DFT results

In2O3 in R-3 by r2SCAN → energy separation ΔE to the next valence band 0.00 eV
C11H14N4O2 in P1 by r2SCAN+rVV10 → energy separation ΔE to the next valence band 0.09 eV
Ag2CdO4 in I4_1/a by r2SCAN → energy separation ΔE to the next valence band 0.00 eV
Rb10O3Br4 in I4/mmm by r2SCAN+rVV10 → energy separation ΔE to the next valence band 0.00 eV
BSF in P21/m by r2SCAN+rVV10 → energy separation ΔE to the next valence band 0.18 eV
post-perovskite MgGeO3 in Cmcm by r2SCAN → energy separation ΔE to the next valence band 0.06 eV
Fr2SnO3 in Cmcm by r2SCAN → energy separation ΔE to the next valence band 0.00 eV
KLaTeSe in R3m by r2SCAN+rVV10 → energy separation ΔE to the next valence band 0.00 eV